Computed values

Compound; Space group; Method; Remark; Result
Be5SiB3; Imm2; PBE; -; "unit cell volume 150.8 Å³; number of formula units Z 2"
Mo4S2Te3Se3; Pm; SCAN+rVV10; -; "unit cell volume 259.0 Å³; number of formula units Z 1"
Tc2CaO8; P-3m1; HSE06+D3; doubtful: it relaxed to a cell whose proportions differ from the given one's by over 8%; unit cell volume (Z = 1) 185.1 Å³
AuIr2Y3Mg3; P-62m; r2SCAN; -; "unit cell volume 189.6 Å³; number of formula units Z 1"
scandium aluminate; C2/m; rigid-ion Morse (force field); -; "unit cell volume 208.4 Å³; number of formula units Z 4"
IrMg2Si2; P4/mbm; PET-OMAD-S (machine-learned potential); -; "unit cell volume (Z = 2) 160.5 Å³; volume per atom 16.05 Å³"
AlInP2; I-42d; PBEsol; -; "unit cell volume 363.5 Å³; number of formula units Z 4; volume per atom 22.72 Å³"
InNbO4; Cc; r2SCAN+rVV10; -; unit cell volume (48 atoms) 581.5 Å³
InLa2Se4Br; Pbam; r2SCAN; -; "unit cell volume 425.8 Å³; number of formula units Z 2"
TaSr3NaO6; R-3c; r2SCAN; -; "unit cell volume (hexagonal axes) 961.0 Å³; number of formula units Z 6; volume per atom 14.56 Å³"
ReSTe; F-43m; r2SCAN; -; "unit cell volume 1042 Å³; number of atoms in the cell 48"
InAg2Au; I4/mmm; mBEEF; -; "unit cell volume 145.3 Å³; number of atoms in the cell 8"
Li2ZnThTe4; P2/m; r2SCAN+SOC; -; "unit cell volume (8 atoms) 227.6 Å³; volume per atom 28.45 Å³"
fcc titanium; -; PBE; -; unit cell volume (4 atoms) 69.60 Å³
InGaF4; C2/c; r2SCAN; -; "unit cell volume 341.5 Å³; number of formula units Z 4; volume per atom 14.23 Å³"
Mg3YCaLiN4; Pc; r2SCAN+rVV10; -; "unit cell volume 249.6 Å³; number of formula units Z 2; volume per atom 12.48 Å³"